{"formula": "PbW4La2SiGe2C2", "sg": "#107", "xc": "PBEsol", "K_0 [GPa]": 167}
{"formula": "Sr3B6O11F2", "sg": "#4", "xc": "r2SCAN", "K_0 [GPa]": 92}
{"formula": "1T-titanium diselenide", "xc": "LAK, Reuss's bound, as under hydrostatic pressure", "K_0 [GPa]": 24}
{"formula": "InZnMg2Ba", "sg": "#107", "xc": "r2SCAN", "K_0 [GPa]": 36}
{"formula": "V3CoNi2", "sg": "P4/mmm", "xc": "r2SCAN", "K_0 [GPa]": 207}
{"formula": "GaZn3AgS5", "sg": "#1", "xc": "r²SCAN+rVV10", "K_0 [GPa]": 77}
{"formula": "monoclinic CaSi2O5", "lab value": "bulk modulus = 178.2 GPa (titanite A2/a, isothermal, A2/a phase stable above about 0.2 GPa, K' fixed at 4, high-pressure X-ray diffraction)", "xc": "LDA", "K_0 [GPa]": 182}
{"formula": "Pb2TiReO6", "sg": "C2/m", "xc": "r2SCAN", "K_0 [GPa]": 197}